Calculated properties

At the hybrid DFT (HSE06) level, Ba2ULi2S5 in C2/m shows a highest spin magnetic moment among all atomic sites of 2.051 Bohr magnetons.
According to PET-OMat-S (machine-learned potential), Rb2SrCaAs2 in P-4m2 has an incompressibility of 19 GPa.
At the r2SCAN+rVV10 level, C14H12O8S4 in P-1 shows an elastic constant C24 of -1.5 GPa, an elastic constant C25 of -3.3 GPa, an elastic constant C26 of 2.9 GPa, an elastic constant C34 of -5.0 GPa, an elastic constant C35 of -1.5 GPa and an elastic constant C36 of 2.2 GPa.
According to r2SCAN+rVV10, orthorhombic CaTiO3(001) on top of rhombohedral KPrO2(10-14) has a W_sep of 0.731 J m-2, a shortest interatomic distance across the interface of 1.83 Å and an interfacial dipole shift of 1.89 eV.
At the r2SCAN+rVV10 level, C10H13BiI2O2 in C2/c shows a per-atom electron population of the occupied H(1s) states of 0.7, a H 1s-band center vs. VBM (occupied states) of -5.58 eV, a per-atom electron population of the occupied C(2p) states of 2.8, a C 2p-band center vs. VBM (occupied states) of -5.03 eV, a per-atom electron population of the occupied Bi(6s) states of 1.9 and a Bi 6s-band center vs. VBM (occupied states) of -9.59 eV.
At the r2SCAN with HSE06 band edges level, H at an interstitial site (H_i) in CaBi2Ta2O9 in Cmc21 (under the most favorable growth conditions for the defect) shows a formation energy for EF in the middle of the band gap of 0.22 eV.
At the DFT (r2SCAN) level, CaPd4SnP2 in P4/mmm shows an EFG tensor eigenvalue Vzz for P of 4.40 ×10²¹ V/m² and an EFG asymmetry parameter η at the P site of 0.00.
According to r2SCAN shifted to the HSE06 gap + spin-orbit coupling, SrCa3Te4 in Cmmm has a calculated E_onset − Eg of 1.02 eV, a direct absorption edge (α = 10 μm⁻¹) of 3.33 eV, a direct absorption coefficient at 589 nm of 0.00 per μm and an ideal PCE at 0.5 μm absorber thickness (direct transitions only) of 2.7 %.
At the DFT (r2SCAN) level, In2Ga9Al in P4/mmm shows a shear modulus of 11.8 GPa, a modulus of elasticity in tension of 32.9 GPa, a Poisson's ratio (μ) of 0.40, a density of 6.27 g cm⁻³, a bulk modulus of 51.5 GPa and a universal elastic anisotropy (AU) of 2.5.
According to DFT (r2SCAN), a substitutional Al impurity at the Hf site (Al_Hf) in HfZrO4 in Pc (chemically ordered alloy) (remark: the host may rearrange around Al_Hf(+1)) has a (0/+) defect level above the top of the valence band of -0.10 eV.
According to r2SCAN with HSE06 band edges, a substitutional N impurity at the S site (N_S) in Lu5GaS9 in P-1 (Wyckoff position 2i (0.48, 0.33, 0.04), at the chemical potential limit that most favours the defect) has a formation energy for EF in the middle of the band gap of 2.12 eV.
At the r2SCAN + spin-orbit coupling level, free holes in ZnInGaTeS3 in P1 shows a Seebeck coefficient S at T = 900 K and doping concentration 1e+18 cm⁻³ of 745 μV K⁻¹, a Seebeck coefficient S at T = 900 K and doping concentration 1e+19 cm⁻³ of 547 μV K⁻¹, a Seebeck coefficient S at T = 900 K and doping concentration 1e+20 cm⁻³ of 350 μV K⁻¹ and a Seebeck coefficient S at T = 900 K and doping concentration 1e+21 cm⁻³ of 162 μV K⁻¹.
At the DFT (r2SCAN) level, BaIrZnGa2 in P4/mmm shows a nearest-neighbour bond length d(Ir–Ga) of 2.41 Å, a nearest-neighbour bond length d(Ir–Zn) of 2.46 Å and a nearest-neighbour bond length d(Ba–Zn) of 3.40 Å.
According to DFT (r2SCAN), the (101) surface of Zr2NbPd in P4/mmm (ending in half a plane of Nb over Zr) has a surface energy σ of 1.97 J m-2.
At the rVV10 level, a freestanding sheet of CdBr2 in R-3m (2-layer stack) shows a cleavage energy Ecl of 0.27 J m-2.
At the DFT-PBEsol level, C54 RuAl2 (+1.5% uniaxial strain parallel to [010]) shows an elastic strain energy of 2.764 meV per atom and a uniaxial stress σ (positive in tension) of 4.340 GPa.
According to DFT (r2SCAN), LaIrO3(001) surface in Pnma (outermost layer 2 O, subsurface O, from the bulk band edges) has a conduction band minimum below the vacuum level of 3.33 eV.
At the r2SCAN+U level, Co3Mn3V2O16 in P1 shows an energy above the convex hull of 97 meV per atom and a density of 4.85 g cm⁻³.
According to r2SCAN+U, Ca8CdZnFe6Si16O48 in C2 has a volume per atom of 11.4 Å³/atom.
At the DFT (r2SCAN) level, LiSrRuF6 in P312 shows a saturation magnetization of 0.092 T.
According to DFT (r2SCAN), Sc6Mg2CS in Fm-3m has an imaginary part of the dielectric constant due to interband transitions at 0.5 eV of 33, an imaginary part of the dielectric constant due to interband transitions at 0.75 eV of 24, an imaginary part of the dielectric constant due to interband transitions at 1 eV of 18, an imaginary part of the dielectric constant due to interband transitions at 1.25 eV of 16, an imaginary part of the dielectric constant due to interband transitions at 1.5 eV of 13 and an imaginary part of the dielectric constant due to interband transitions at 2 eV of 20.
At the DFT (r2SCAN) level, Sc2MgRh5B2 in P4/mbm shows a DOS at EF of 0.39 per eV per atom.
According to DFT (r2SCAN), LaTeF in P63/mmc has a one-dimensional rms displacement of La atoms at 298 K of 0.083 Å, a one-dimensional rms displacement of Te atoms at 298 K of 0.091 Å and a one-dimensional rms displacement of F atoms at 298 K of 0.101 Å.
According to r2SCAN with HSE06 band edges, an O self-interstitial (O_i) in Cu2MgO4 in I41/a has a (+/2+) defect level above the top of the valence band of 0.67 eV, a (+/2+) defect level below the bottom of the conduction band of 1.45 eV, a (0/+) defect level above the top of the valence band of 0.96 eV and a (0/+) defect level below the bottom of the conduction band of 1.15 eV.
At the hybrid DFT (HSE06) level, the neutral B vacancy (V_B) (site 4 of 4) in GaB2P3 in Cm (24-atom supercell, elemental reference states) (remark: doubtful: it includes the strain energy of another functional's geometry) shows an energy of formation of 2.57 eV.
At the r2SCAN+U level, InWO4 in P21/c shows a one-dimensional rms displacement of In atoms at 0 K of 0.033 Å, a one-dimensional rms displacement of W atoms at 0 K of 0.026 Å and a one-dimensional rms displacement of O atoms at 0 K of 0.055 Å.
According to r2SCAN+rVV10, Ca2AsAt in R-3m has an energy above the convex hull of 0.0 meV per atom, a density of 4.80 g cm⁻³ and a SOC-corrected formation energy of -1.487 eV atom⁻¹.
At the hybrid DFT (HSE06) level, LuZr2N3 in I4/mmm shows a calculated band-gap energy of 0.00 eV.
According to hybrid DFT (HSE06), Zn2InSn2 in I4/mmm has a min. optical phonon freq. at Γ (imag. as negative) of 46.31 cm^-1.
At the r2SCAN + spin-orbit coupling level, SrLaAuTe3 in Pnma shows a valence-band spin splitting Δv of 0.00 meV, a spin-splitting parameter α of the valence band of 0.00 eV Å, a spin-splitting energy ΔE (CB) of 0.00 meV and a CB spin-splitting coefficient α of 0.00 eV Å.
According to r2SCAN+rVV10, Ge16Se57S27 glass (at.%) (remark: a learned potential made the glass; this method failed its lab check; its conductivities tend to be low) has a κAF(600 K) of 0.130 W m-1 K-1.
At the hybrid DFT (HSE06) level, a N self-interstitial (N_i) in O45.45Hf18.18Si18.18N18.18 glass (remark: this method missed its lab check in oxides; a learned potential made the glass; only 2 of 6 sites gave a value) shows a trap level σ over sites (vertical transition -2 → -1, energies from Ev) of 0.02 eV.